Computed values

BLYP predicts that the indium sulfide In2S3 (R-3c, no. 167) has a volume of the conventional unit cell (hexagonal axes) of 744.5 Å³ and a number of atoms in the cell of 30.